PET-OMAD-S (machine-learned potential) predicts that Mo1 Pt1 Ru1 Ta1 (#47) has an E$_{form}$ of -0.36 eV per atom. r2SCAN+rVV10 gives the titanium carbide (100)/hafnium disulfide (0001) interface a shortest film–substrate distance of 2.81 Å and an interfacial dipole energy of -0.59 eV. r2SCAN gives Eu3WO6Cl3 (P63/m) a n(O 2p) per atom summed over filled states of 4.8, an O 2p-band center vs. VBM (occupied states) of -2.41 eV, a n(Cl 3p) per atom summed over filled states of 5.4 and a Cl 3p-band center vs. VBM (occupied states) of -1.56 eV. r2SCAN gives La3 N4 Th1 (#65) a n(Th 5f) per atom summed over filled states of 0.5, a barycentre of the filled part of the Th 5f band referenced to the Fermi energy of -2.39 eV, a n(N 2p) per atom summed over filled states of 4.0 and a barycentre of the filled part of the N 2p band referenced to the Fermi energy of -2.63 eV. r2SCAN with spin–orbit coupling gives hole transport in C$_{14}$H$_{18}$CdO$_{12}$S$_2$ (#2) (remark: The holes are so heavy that they may hop rather than move in bands, which the calculation assumes) a thermopower S with 1e+18 carriers/cm³ at 900 K of 766 uV/K, a thermopower S with 1e+19 carriers/cm³ at 900 K of 568 uV/K, a thermopower S with 1e+20 carriers/cm³ at 900 K of 369 uV/K and a thermopower S with 1e+21 carriers/cm³ at 900 K of 167 uV/K. r2SCAN+rVV10 predicts that C$_{30}$H$_{40}$FeN$_2$S$_6$ (#2) has an effective density of states for holes at T = 300 K of 4.7e+20 cm^-3, a VB1–VB2 splitting in the spin channel of the VBM of 0.93 eV and an absolute VBM↑–VBM↓ separation of 1.02 eV. HSE06 with spin–orbit coupling predicts that electron carriers in Bi1 F8 Sb1 (#11) has a thermopower S with 1e+18 carriers/cm³ at 900 K of -640 uV/K, a thermopower S with 1e+19 carriers/cm³ at 900 K of -442 uV/K, a thermopower S with 1e+20 carriers/cm³ at 900 K of -250 uV/K and a thermopower S with 1e+21 carriers/cm³ at 900 K of -92 uV/K. r2SCAN+U predicts that Mn2FeOsO6 (R3) has an atomic volume of 10.8 Å3/atom.